First-principles data

Crystal, Space group, Case, Theory, Result
CsCr5Se8, C2/m, at 300 K, r2SCAN, κph 3.5 W/(m K); lattice contribution to thermal conductivity in the isotopically pure limit 3.5 W/(m K); lattice thermal conductivity κL for 100 nm grains 2.5 W/(m K); lattice heat diffusivity 2.0 mm²/s; CV per unit volume 1.74 MJ/(m³ K); Cv-weighted anharmonic phonon linewidth as % of frequency 1.4
MgAl2TeSe3, P1, at 600 K, r2SCAN+rVV10, lattice thermal conductivity along the a axis 3.0 W/(m K); lattice thermal conductivity along the b axis 3.1 W/(m K); lattice thermal conductivity along [001] 4.0 W/(m K)
CaMg5Sb4, P-3m1, at 300 K, r2SCAN+rVV10, lattice thermal conductivity along the a axis 1.8 W/(m K); lattice thermal conductivity along the b axis 1.8 W/(m K); lattice thermal conductivity along [001] 1.8 W/(m K)
MgNiPdO4, Imma, at 300 K, r2SCAN+U, lattice thermal conductivity along the a axis 31 W/(m K); lattice thermal conductivity along the b axis 43 W/(m K); lattice thermal conductivity along [001] 31 W/(m K)
Mg3Fe2O7, Cmc2_1, at 600 K, r2SCAN+U, κph 2.4 W/(m K); lattice contribution to thermal conductivity in the isotopically pure limit 2.4 W/(m K); lattice thermal conductivity κL for 100 nm grains 2.2 W/(m K); lattice heat diffusivity 0.61 mm²/s; CV per unit volume 3.94 MJ/(m³ K); Cv-weighted anharmonic phonon linewidth as % of frequency 5.7
tetragonal arsenic pentoxide, -, at 300 K, r2SCAN, κph 5.0 W/(m K); lattice contribution to thermal conductivity in the isotopically pure limit 5.1 W/(m K); lattice thermal conductivity κL for 100 nm grains 3.9 W/(m K); lattice heat diffusivity 2.2 mm²/s; CV per unit volume 2.30 MJ/(m³ K); Cv-weighted anharmonic phonon linewidth as % of frequency 1.9
Li2BaSiS4, I-42m, at 600 K, r2SCAN, lattice thermal conductivity along the a axis 1.6 W/(m K); lattice thermal conductivity along the b axis 1.6 W/(m K); lattice thermal conductivity along [001] 1.5 W/(m K)
BiNiSbO6, P4_2nm, at 600 K, r2SCAN+U, κph 6.9 W/(m K); lattice contribution to thermal conductivity in the isotopically pure limit 6.9 W/(m K); lattice thermal conductivity κL for 100 nm grains 4.9 W/(m K); lattice heat diffusivity 2.2 mm²/s; CV per unit volume 3.22 MJ/(m³ K); Cv-weighted anharmonic phonon linewidth as % of frequency 2.4
Y3ONS2, C2/m, at 600 K, r2SCAN, lattice thermal conductivity along the a axis 3.2 W/(m K); lattice thermal conductivity along the b axis 5.2 W/(m K); lattice thermal conductivity along [001] 2.6 W/(m K)
CoCr2Se4, C2/m, at 600 K, r2SCAN, κph 1.7 W/(m K); lattice contribution to thermal conductivity in the isotopically pure limit 1.7 W/(m K); lattice thermal conductivity κL for 100 nm grains 1.5 W/(m K); lattice heat diffusivity 0.79 mm²/s; CV per unit volume 2.15 MJ/(m³ K); Cv-weighted anharmonic phonon linewidth as % of frequency 4.5
SrCaFe(PO4)2, P-1, at 600 K, r2SCAN+U, lattice thermal conductivity along the a axis 1.3 W/(m K); lattice thermal conductivity along the b axis 1.4 W/(m K); lattice thermal conductivity along [001] 1.3 W/(m K)
MgHgS2, Pmc21, at 300 K, r2SCAN, lattice thermal conductivity along the a axis 2.8 W/(m K); lattice thermal conductivity along the b axis 0.92 W/(m K); lattice thermal conductivity along [001] 1.3 W/(m K)